Calculated properties

At the strained cells' levels (r2SCAN, without spin-orbit coupling) level, orthorhombic Cu2CdSiS4 (space group Pmn21, No. 31) shows an electron deformation potential of 6.0 eV. At the r²SCAN level, cubic Fe2Pt (space group Fd-3m, No. 227) shows a magnetic moment on the iron atom of 2.90 Bohr magnetons and a magnetic moment on the platinum atom of 0.38 Bohr magnetons. According to PBEsol+SOC, orthorhombic MoFeIr2 (space group Pmmm, No. 47) (cell parameters taken from CrFeIr2) has a N(E) within ~0.2 eV of EF of 0.796 states/eV per atom, a largest single-site spin moment (m_max) of 2.354 Bohr magnetons and a maximum on-site orbital magnetic moment (absolute value) of 0.077 Bohr magnetons. According to r²SCAN, orthorhombic PdAu4In2 (space group Cmmm, No. 65) has a Pd 4d partial density of states at the Fermi level per eV per Pd atom of 0.23, an Au 5d partial density of states at the Fermi level per eV per Au atom of 0.14, an In 5s partial density of states at the Fermi level per eV per In atom of 0.083 and an In 5p partial density of states at the Fermi level per eV per In atom of 0.47. According to r2SCAN+rVV10, an orthorhombic NaCdBi(100) slab (space group Pnma, No. 62) has a surface energy of 0.41 J/m². At the r2SCAN+rVV10 level, trigonal SnGeSe3 (space group P-31m, No. 162) shows an average Bader volume of Sn of 20.9 Å3, an average Bader volume of Ge of 16.4 Å3 and an average Bader volume of Se of 30.9 Å3. At the HSE level, a monoclinic Na4Fe2O5(10-2) slab (space group P21/c, No. 14) (O termination above Na2FeO, from the bulk band edges) shows a surface electron affinity of 1.43 eV. According to SOGGA, CaNiCu2 (space group R3m) has a ΔEf of -0.01 eV/atom. According to r²SCAN, triclinic KBr3 (space group P-1, No. 2) (remark: without LO-TO splitting) has a highest phonon wavenumber at q = 0 (without LO–TO splitting) of 166 cm⁻¹. According to r²SCAN, a zinc atom occupying a lithium lattice site in tetragonal Li2VF6 (space group P42/mnm, No. 136) (1 out of 8) has an a of 4.598 angstrom, a cell length c of 8.950 angstrom, an average distance from the dopant site to its 6 nearest neighbors of 2.017 angstrom and a lattice volume change on a per-atom basis of 1.825 %. According to rVV10, trigonal ordered ZrS0.2Se1.8 (space group P3m1, No. 156) ((0001) in-plane biaxial strain of -3%, no out-of-plane cell relaxation) has a mean biaxial stress (tension positive) of -4.368 GPa. According to r²SCAN, Be4Si3CN8 (space group C2) has an orientationally averaged electronic relative permittivity εr,∞ of 4.299 and a directionally averaged long-wavelength refractive index of 2.073.